Simulation summary

At the rev-vdW-DF2 level, SnTe2 in P-6m2 shows a theoretical density of 6.586 g/cm³, a mean nearest-neighbor separation of 3.098 Å, a cell parameter a of 4.217 Å, a cell parameter along the c axis of 24.49 Å and an average of the 6 shortest interatomic distances from the Sn site of 3.102 Å.

According to r2SCAN+SOC, P substituting for As (PAs) in trigonal molybdenum monoarsenide in No. 156 (1/18 substitution) has a density of electronic states g(E) within roughly 0.4 eV on either side of the Fermi level of 0.450 states/eV per atom.

At the r2SCAN+D3(BJ) level, Hf2PtSe3STe2 in Cm (+1% biaxial strain in the (001) plane) shows a largest Te–ligand distance in the first coordination shell of 2.934 Å and an out-of-plane strain normal to (001) of -0.673 %.

At the DFT (PBEsol) level, rhombohedral V3CoNi3Si5 in No. 160 shows a density of electronic states g(E) within roughly 0.4 eV on either side of the Fermi level of 0.551 states/eV per atom, a spin polarisation in the vicinity of the Fermi level of 1.12 % and a maximum spin magnetic moment on a single atom of 0.402 Bohr magnetons.

According to r2SCAN meta-GGA, tetragonal NaAgC2 in No. 123 has a B/G ratio of 2.07, a speed of sound (longitudinal) of 4.44 km s⁻¹, a transverse speed of sound of 2.40 km s⁻¹, an average sound speed v_avg of 2.68 km s⁻¹, a ΘD of 303 K and a minimum lattice thermal conductivity of 0.74 W/(m K).

According to r2SCAN meta-GGA, La2Ru3Ge in R-3m has a plasma frequency ωp of 3.27 eV, a root mean square (RMS) electron velocity on the Fermi surface of 3.14 ×10⁵ m/s, a resistivity–mean free path product (ρλ) of 16.6 ×10⁻¹⁶ Ω m², a lowest plasma frequency ωp of 3.21 eV, a plasma frequency along the direction where it is highest of 3.30 eV and a ρ × λ (best axis) of 16.2 ×10⁻¹⁶ Ω m².

According to HSE06 + SOC, In0.8125Al0.1875As0.5P0.5/In0.9375Ga0.0625P on InP(001) has a CBM of In0.9375Ga0.0625P relative to In0.8125Al0.1875As0.5P0.5 of -0.0245 eV, a VBM of In0.8125Al0.1875As0.5P0.5 relative to In0.9375Ga0.0625P of 0.144 eV, a theoretical energy gap of In0.8125Al0.1875As0.5P0.5 of 1.25 eV and a theoretical energy gap of In0.9375Ga0.0625P of 1.36 eV.

At the r2SCAN with HSE06 band edges level, P vacancy in chalcopyrite ZnSiP2 in I-42d (in the growth that favours it most) shows a defect formation energy ΔHD,q (q = -3, EF = EV) of 8.27 eV.

According to r2SCAN+rVV10, Tl3Ac2UTe6 in C2/m has a magnitude of ms(U) with SOC of 2.65 Bohr magnetons.

According to r2SCAN + SOC, tetragonal ZrGeTe in No. 129 (remark: The undoped crystal's own electrons and holes change the coefficient by 10 μV/K or more up to 10²¹ per cm³ at 300 K, up to 10²¹ at 600 K and up to 10²¹ at 900 K, and the second set's often at heavier doping and lower temperature too. Those values, of which some even have their sign reversed, hang on the overlap, and on giving electrons and holes the same relaxation time. r2SCAN can close a real gap. HSE06 gives these bands no gap) has an intrinsic Scc(300 K) of -15 μV K⁻¹, an intrinsic Scc(600 K) of -25 μV K⁻¹ and an intrinsic Scc(900 K) of -28 μV K⁻¹.

At the r2SCAN meta-GGA level, tetragonal MnAl2 in No. 141 shows a fractional change in magnetic moment per fractional change in volume of 1.36 and a bulk modulus B of 99.2 GPa.

At the r2SCAN meta-GGA level, triclinic Gd2Zn(SO4)2(TeO3)2 (010) in No. 2 (terminated by O over O and OTe, from the bulk band edges) shows an E_vac − E_VBM of 7.46 eV.

According to r2SCAN with spin-orbit coupling, self-consistent, orthorhombic Hf3CoN in No. 63 has a self-consistent r2SCAN magnetocrystalline anisotropy constant K of 0.277 MJ/m³ and a MCA energy per magnetic atom calculated self-consistently with r²SCAN of 0.133 meV.

At the AM05 level, Ca2LaTaO6 in C2/m shows a ΔHf of -3.16 eV/atom.

At the r2SCAN + SOC level, MnRuRh6 in P4/mmm shows an anisotropy constant K of 0.61 MJ/m³ and an E_MAE of 0.42 meV per magnetic atom.

At the r2SCAN meta-GGA level, hexagonal GdTa7O19 in No. 188 (for T = 300 K) shows a phononic part of the thermal conductivity of 2.4 W/(m K), an isotopically pure lattice thermal conductivity of 2.4 W/(m K), a κ_lat (grain size 100 nm) of 1.8 W/(m K), a thermal diffusivity α (lattice only) of 0.95 mm²/s, a constant-volume volumetric heat capacity ρc_v of 2.51 MJ/(m³ K) and a heat-capacity-weighted phonon–phonon linewidth in per cent of frequency of 4.9.

At the PBEsol+D3(BJ) level, a 2D sheet of monoclinic In7GaSe5S3 in No. 6 (2-layer slab) shows a theoretical electronic band gap of 1.18 eV.

At the r2SCAN+U+rVV10 level, Rb2LiVI6 in C2/m shows a minimum vanadium–iodine bond distance d_min of 2.79 Å, a minimum lithium–iodine bond distance d_min of 2.88 Å and a minimum rubidium–iodine bond distance d_min of 3.59 Å.

At the DD-RSH-CAM level, the Li self-interstitial (Li_i) in monoclinic Li5TaO5 in No. 12 (remark: further charges may be stable) shows a (+1/0) charge transition level above the VBM of 6.32 eV and a (+1/0) charge transition level below the CBM of 0.98 eV.

According to r2SCAN meta-GGA, tetragonal ScPt6Sn in No. 123 has a real part ε1 of the complex permittivity for 633 nm light of 3.4 and an imaginary part of the dielectric function at 633 nm of 29.

At the SevenNet-0 (machine-learned potential) level, tetragonal titanium digermanide in No. 139 (at the lattice parameters of WGe2) shows a lowest Γ-point phonon frequency excluding acoustic modes (imaginary reported as negative) of 117.2 1/cm.

At the PBEsol on HSE06 bands level, conduction-band electrons in zinc-blende cadmium selenide shows an all-valley density-of-states mass m_DOS at room temperature of 0.11 mₑ, an effective density of states N_eff at room temperature of 0.095 ×10¹⁹ per cm³, a model-predicted Seebeck coefficient α at a doping level of 1e18 cm⁻³ and T = 300 K of -200 μV K⁻¹, a PF_max (model, 300 K) of 6.4 μW/(cm K²), a high-frequency dielectric constant of 6.40 and an εs of 9.9.

According to r2SCAN meta-GGA, orthorhombic ordered AgIn0.5Al0.5 in No. 25 has a mean Bader atomic volume of silver of 19.7 Å3, a mean Bader atomic volume of indium of 20.1 Å3 and a mean Bader atomic volume of aluminum of 14.2 Å3.

According to r2SCAN+rVV10, monoclinic C15H17NO2 in No. 4 has a Vzz at the N nucleus of -7.44 ×10²¹ V/m², a ηQ(N) of 0.13, an abs(CQ) for N of 3.68 MHz and a N NQR frequency ν_NQR (highest line) of 2.88 MHz.

At the r2SCAN+rVV10 level, rhombohedral RbPrS2 in No. 166 (for T = 300 K) shows a median mean free path (MFP) of heat-conducting phonons of 24 nm, a median vg of heat-carrying phonons of 2.1 km s⁻¹ and a κ-weighted median phonon relaxation time of 11 ps.

At the Meep, on r2SCAN+U level, triclinic copper metavanadate in No. 2 (gap: own, wavelength: 193, period: 100, width: 30, height: 150) shows a wire-grid polarisation extinction ratio for 193 nm light of 23.8 dB and a transmittance of the wire-grid polariser at a wavelength of 193 nm of 28 %.

According to r2SCAN+rVV10, trigonal Bi4SnTe7 in No. 164 (for T = 300 K) has a lattice thermal conductivity along the a axis of 1.6 W/(m K), a κL along b of 1.6 W/(m K) and a phonon thermal conductivity parallel to c of 0.57 W/(m K).

According to PET-OMat-S (machine-learned potential), HgBe3Se4 in P-43m has a ΔHf of -0.56 eV/atom.

At the r2SCAN meta-GGA level, V3CrMn in Cmcm shows a Vzz at the Cr nucleus of -0.47 ×10²¹ V/m², a ηQ(Cr) of 0.29, an abs(CQ) for Cr of 1.69 MHz, a Cr NQR frequency ν_NQR (highest line) of 0.856 MHz, a Vzz at the Mn nucleus of 0.26 ×10²¹ V/m² and a ηQ(Mn) of 0.42.

At the r2SCAN meta-GGA level, Co8N in Fm-3m shows a V/N of 10.2 Å³ per atom.

According to HSE06 hybrid DFT, monoclinic K3BP2 (110) in No. 15 (terminated by KP over K, from the bulk band edges) has an E_vac − E_CBM of 0.93 eV.

At the r2SCAN+rVV10 with HSE06 band edges level, an Au(111)/Bi2Se3O10(110) Schottky contact (remark: this method failed a lab check: a barrier's change between two metals on one substrate) shows a ΦBp of 3.00 eV.